| compound | symmetry | functional | result |
|---|---|---|---|
| rhombohedral Mn$_{2}$FeCr$_{3}$O$_{8}$ | R-3m | r2SCAN+U | hole mass (in the ab plane) 3.7 m_e; hole mass (along c) 15 m_e |
| monoclinic MgMn$_{2}$(PO$_{4}$)$_{2}$ | C2/c | r2SCAN+U | hole mass (along c) 2.9 m_e; hole mass (normal to the bc plane) 36 m_e |
| monoclinic PbBi$_{2}$F$_{8}$ | C2/m | r²SCAN | hole mass (at 15° from [10−1]) 1.7 m_e; hole mass (along b) 2.4 m_e; hole mass (at 13° from [101]) 2.6 m_e |
| triclinic C$_{13}$H$_{8}$ClF$_{2}$NO | P-1 | r2SCAN+rVV10 | hole mass (at 2° from b) 1.9 m_e; hole mass (at 3° from the normal to the bc plane) 3.2 m_e |
| triclinic Ni$_{3}$Mo$_{2}$O$_{8}$(SeO$_{3}$) | P-1 | r2SCAN+U | hole mass (at 11° from b) 1.6 m_e; hole mass (at 4° from [1−11]) 4.7 m_e; hole mass (at 27° from [10−1]) 43 m_e |
| AcAg(SeO3)2 | R-3 | r²SCAN | hole mass (in the ab plane) 8.1 m_e; hole mass (along c) 9.6 m_e |
| Sr3CrSn2O9 | C2/m | r2SCAN+U | hole mass (along b) 5.0 m_e; hole mass (at 3° from c) 6.1 m_e; hole mass (at 3° from the normal to the bc plane) 14 m_e |
| triclinic CdInAlTeSe$_{3}$ | P1 | r2SCAN+rVV10 | hole mass (at 18° from c) 0.21 m_e; hole mass (at 8° from the normal to the ac plane) 1.2 m_e; hole mass (at 19° from the normal to the bc plane) 3.2 m_e |
| C8H17Cl4N3O4Sn | Ima2 | r2SCAN+rVV10 | hole mass (along b) 12 m_e; hole mass (along a) 30 m_e |
| monoclinic PbLa$_{2}$Br$_{8}$ | C2/m | r2SCAN+rVV10 | hole mass (at 16° from [101]) 0.67 m_e; hole mass (along b) 1.4 m_e |
| Ra3SrSe4 | Cmmm | r2SCAN+rVV10 | hole mass (along b) 0.80 m_e; hole mass (along a) 0.92 m_e; hole mass (along c) 0.98 m_e |
| orthorhombic SrCmVO$_{4}$ | Aem2 | r2SCAN+U | hole mass (along a) 2.4 m_e; hole mass (along b) 3.1 m_e; hole mass (along c) 27 m_e |
| orthorhombic RbHo$_{2}$Cu$_{3}$S$_{5}$ | Cmcm | r²SCAN | hole mass (along a) 0.84 m_e; hole mass (along c) 1.4 m_e; hole mass (along b) 2.9 m_e |
| orthorhombic LaBO$_{3}$ | - | r²SCAN | hole mass (along b) 1.0 m_e; hole mass (along c) 3.0 m_e; hole mass (along a) 29 m_e |
| triclinic Ca$_{3}$Co$_{2}$Te$_{2}$O$_{12}$ | P1 | r2SCAN+U | hole mass (at 12° from [111]) 4.0 m_e; hole mass (at 10° from [1−10]) 4.3 m_e; hole mass (at 17° from [11−1]) 8.1 m_e |
| monoclinic K$_{2}$PbTh$_{2}$Te$_{6}$ | C2/m | r2SCAN+rVV10 | hole mass (along b) 0.89 m_e; hole mass (at 11° from a) 1.1 m_e; hole mass (at 11° from the normal to the ab plane) 3.6 m_e |
| C22H18CuEr2N2O18 | #2 | r2SCAN+rVV10 | hole mass (at 20° from b) 17 m_e; hole mass (at 20° from the normal to the bc plane) 35 m_e |
| triclinic CsVSe$_{2}$S | P-1 | r2SCAN+rVV10 | hole mass (along a) 0.67 m_e; hole mass (at 17° from b) 44 m_e |
| monoclinic C$_{8}$H$_{12}$Cl$_{3}$N$_{5}$Os | C2/c | r2SCAN+rVV10 | hole mass (at 9° from a) 7.3 m_e; hole mass (at 9° from the normal to the ab plane) 19 m_e; hole mass (along b) 33 m_e |
| C12H18Cl3NO2Si2Ti | P-1 | r2SCAN+rVV10 | hole mass (at 4° from c) 13 m_e; hole mass (at 10° from [110]) 31 m_e |
| monoclinic Ir(HF$_{2}$)F$_{4}$ | C2/m | r2SCAN+rVV10 | hole mass (at 3° from [101]) 30 m_e; hole mass (along b) 31 m_e |
| Cs3La2PuTe6 | C2/m | r2SCAN+rVV10 | hole mass (at 6° from a) 2.9 m_e; hole mass (along b) 9.0 m_e; hole mass (at 6° from the normal to the ab plane) 34 m_e |